Crystal  Space group  Case  Theory  Remark  Result
triclinic Na₂Pd(SeO₄)₂  P-1  -  hybrid DFT (HSE06)  -  ε_inf 2.71; n 1.65; optical birefringence 0.235; sub-bandgap reflectance 0.060; electronic polarizability volume 16.8 Å³ per formula unit
orthorhombic In₃P₂As  C222  -  PET-OMAD-S (machine-learned potential)  -  softest optical mode frequency at q = 0 (negative if unstable) 55.14 cm⁻¹; lattice thermal conductivity at room temperature, averaged over x, y and z 30.27 W/m·K; average κL at room temperature (isotopically pure) 30.37 W/m·K
tetragonal Tm₂Ni₂Sn  P4/mbm  -  DFT (r2SCAN)  -  400–700 nm absorption cross section per volume of a sphere in water in the small-particle limit 17 μm²/μm³; 700–1350 nm absorption cross section per volume of a sphere in water in the small-particle limit 5.1 μm²/μm³
amorphous FeNbAgSiB alloy (atomic ratio Fe:Nb:Ag:Si:B = 75.8:2:0.2:13:9)  -  -  DFT (r2SCAN)  a learned potential made the glass  harmonic lattice specific heat CV at 100 K 0.239 J/g·K; harmonic lattice specific heat CV at 150 K 0.335 J/g·K; harmonic lattice specific heat CV at 200 K 0.390 J/g·K; harmonic lattice specific heat CV at 250 K 0.423 J/g·K; harmonic lattice specific heat CV at room temperature 0.444 J/g·K; harmonic lattice specific heat CV at 400 K 0.468 J/g·K
a-Si₃₀.₁Al₆.₆O₄₉.₃N₁₃.₉  -  -  a learned potential  -  mass density (ρ) 2.509 g/cm3; number density 75.219 atoms/nm³; average cation coordination 4.020
tetragonal Cs₃SeO₄F  I4/mcm  -  hybrid DFT (HSE06)  -  computed energy band gap 6.2 eV
triclinic Rh₂Ga₁₃  P-1  -  DFT (r2SCAN)  -  density of electronic states at εF 0.23 per eV per atom
Cu2Ga2Te3S  C2  at 300 K  r²SCAN+rVV10  -  κph 8.0 W/m·K; isotope-pure lattice thermal conductivity (LTC) 8.2 W/m·K; κL at 100 nm grain size 3.8 W/m·K; lattice thermal diffusivity 5.0 mm²/s; CV per unit volume 1.60 MJ/(m³ K); heat-capacity-weighted anharmonic phonon linewidth as a percentage of frequency 1.3